DFT results

LaBi2O4I (P4/mmm) was studied in r2SCAN+rVV10, where its net magnetization equals 0.00 μB/atom. GeTiSe3 (R-3) (at p = 4.5 GPa) was studied in rev-vdW-DF2, where its net magnetization equals 0.00 μB/atom. Within DFT (r2SCAN), Fe5Si3O12 (Cc) is found to have a net magnetization of 0.00 μB/atom. Within DFT (r2SCAN), intermetallic FePd14Pt (Amm2) is found to have a net magnetization of 0.58 μB/atom. Within DFT (r2SCAN), barium iron boride (BaFe4B4) (P4_2/n) is found to have a net magnetization of 0.00 μB/atom. Within DFT (r2SCAN), intermetallic Ti3RhCo2 (P4/mmm) is found to have a net magnetization of 0.41 μB/atom. intermetallic Mn2Ni9Pd (P4/mmm) was studied in DFT (r2SCAN), where its net magnetization equals 1.16 μB/atom. lithium magnesium rhodium fluoride (LiMg4RhF12) (P2_1) was studied in DFT (r2SCAN), where its net magnetization equals 0.00 μB/atom. SnTa2MoTeSe2S3 (P-1) was studied in DFT (r2SCAN), where its net magnetization equals 0.00 μB/atom. mercury scandium oxide (HgScO2) (P2/m) was studied in hybrid DFT (HSE06), where its net magnetization equals 0.00 μB/atom. TlPdI2Br6 (P1) was studied in r2SCAN+rVV10, where its net magnetization equals 0.00 μB/atom. Within HSE12, a (001)-oriented surface of cobalt indium oxide (Co4InO8) (F-43m) (4.1 Å slab) is found to have a net magnetization of 0.08 μB/atom. Within r2SCAN+U, MgMoF5 (C2/c) is found to have a net magnetization of 0.00 μB/atom. C5H12CuN2O4 (P-1) was studied in r2SCAN+rVV10, where its net magnetization equals 0.00 μB/atom. intermetallic Co2ZnAl3 (P4/mmm) was studied in r2SCAN+rVV10, where its net magnetization equals 0.20 μB/atom. Ba2CaCoV2F14 (C2/c) was studied in r2SCAN+U, where its net magnetization equals 0.00 μB/atom. copper(II) fluorosulfate (CuS2O6F2) (P-1) was studied in r2SCAN+rVV10, where its net magnetization equals 0.00 μB/atom. BaMgRu2O8 (I-4) was studied in DFT-PBEsol, where its net magnetization equals 0.13 μB/atom. Within DFT (r2SCAN), intermetallic CoRh2Ir (Cm) is found to have a net magnetization of 0.00 μB/atom. Within HSEsol, intermetallic CaHgNi4 (F-43m) (remark: doubtful: the run may have ended in a false, metastable or unconverged electronic or spin state) is found to have a net magnetization of 0.30 μB/atom. Within r2SCAN+U, lead copper manganese chloride (PbCu2MnCl6) (R-3) is found to have a net magnetization of 0.00 μB/atom. chromium nickel silicide (CrNi12Si3) (P4/mmm) was studied in DFT (r2SCAN) (remark: the magnetic order is undecided), where its net magnetization equals 0.12 μB/atom. Within DFT (r2SCAN), Sc5Mo2 (I4/mmm) is found to have a net magnetization of 0.00 μB/atom. Within DFT (r2SCAN), Tl5SbO5 (Cmc2_1) is found to have a net magnetization of 0.00 μB/atom.